First-principles data

| formula | symmetry | method | result |
|---|---|---|---|
| rhombohedral UCsI6 | R-3, rhombohedral | HSE06 hybrid DFT | sizes of the largest moments within atomic spheres (U) 1.40 μB |
| rhombohedral TlCeS2O8 | R-3m, rhombohedral | HSE06 hybrid DFT | sizes of the largest moments within atomic spheres (Ce) 0.96 μB |
| BaMnWO6 | P312 | HSE06 hybrid DFT | sizes of the largest moments within atomic spheres (Mn) 2.66 μB |
| trigonal NbTa2Te2S4 | P3m1, trigonal | HSE06 hybrid DFT | sizes of the largest moments within atomic spheres (Nb) 0.44 μB; sizes of the largest moments within atomic spheres (Ta) 0.34 μB; sizes of the largest moments within atomic spheres (Te) 0.12 μB |
| trigonal RhTlRbF6 | P312, trigonal | HSE06 hybrid DFT | sizes of the largest moments within atomic spheres (Rh) 0.25 μB; sizes of the largest moments within atomic spheres (Tl) 0.17 μB |
| triclinic BaVP2O8 | P-1, triclinic | HSE06 hybrid DFT | sizes of the largest moments within atomic spheres (V) 0.79 μB |
| monoclinic NiTl2GeO6 | C2/m, monoclinic | HSE06 hybrid DFT | sizes of the largest moments within atomic spheres (Ni) 1.72 μB |
| CaCo3V4O12 | P1 | HSE06 hybrid DFT | sizes of the largest moments within atomic spheres (Co) 2.57 μB; sizes of the largest moments within atomic spheres (V) 0.79 μB |
| triclinic Co3Ca2O8 | P-1, triclinic | HSE06 hybrid DFT | sizes of the largest moments within atomic spheres (Co) 0.93 μB; sizes of the largest moments within atomic spheres (O) 0.14 μB |
| MnGa2Cl8 | C2/m | HSE06 hybrid DFT | sizes of the largest moments within atomic spheres (Mn) 4.51 μB |
| triclinic C3H11MnNO8P2 | P-1, triclinic | HSE06 hybrid DFT | sizes of the largest moments within atomic spheres (Mn) 4.23 μB |
| CuPdP2O7 | C2/c | HSE06 hybrid DFT | sizes of the largest moments within atomic spheres (Cu) 0.78 μB |